compound, symmetry, functional, heat of formation [eV atom⁻¹]
Mg3MnScN4, Pmc21, r2SCAN meta-GGA, -1.01